Calculated properties

Rb<sub>2</sub>Pd(NO<sub>2</sub>)<sub>2</sub>Cl<sub>2</sub> in Cmce, p-type carriers; HSE06 with spin–orbit coupling; absolute Seebeck coefficient S(T = 600 K) at doping level N = 1e+18 cm⁻³: 744 μV/K; absolute Seebeck coefficient S(T = 600 K) at doping level N = 1e+19 cm⁻³: 545 μV/K; absolute Seebeck coefficient S(T = 600 K) at doping level N = 1e+20 cm⁻³: 346 μV/K; absolute Seebeck coefficient S(T = 600 K) at doping level N = 1e+21 cm⁻³: 138 μV/K
Cu<sub>2</sub>GaBS<sub>4</sub> in I-4, p-type carriers; r2SCAN with spin–orbit coupling; absolute Seebeck coefficient S(T = 600 K) at doping level N = 1e+18 cm⁻³: 752 μV/K; absolute Seebeck coefficient S(T = 600 K) at doping level N = 1e+19 cm⁻³: 554 μV/K; absolute Seebeck coefficient S(T = 600 K) at doping level N = 1e+20 cm⁻³: 358 μV/K; absolute Seebeck coefficient S(T = 600 K) at doping level N = 1e+21 cm⁻³: 177 μV/K
Ca<sub>3</sub>Mg<sub>2</sub>Cu<sub>2</sub>As<sub>4</sub> in P-3m1, p-type carriers; HSE06 with spin–orbit coupling; absolute Seebeck coefficient S(T = 600 K) at doping level N = 1e+18 cm⁻³: 479 μV/K; absolute Seebeck coefficient S(T = 600 K) at doping level N = 1e+19 cm⁻³: 287 μV/K; absolute Seebeck coefficient S(T = 600 K) at doping level N = 1e+20 cm⁻³: 122 μV/K
CaAl<sub>2</sub>Ge<sub>2</sub> in P-3m1, electron carriers; HSE06 with spin–orbit coupling; absolute Seebeck coefficient S(T = 600 K) at doping level N = 1e+18 cm⁻³: -75 μV/K; absolute Seebeck coefficient S(T = 600 K) at doping level N = 1e+19 cm⁻³: -81 μV/K; absolute Seebeck coefficient S(T = 600 K) at doping level N = 1e+20 cm⁻³: -111 μV/K; absolute Seebeck coefficient S(T = 600 K) at doping level N = 1e+21 cm⁻³: -55 μV/K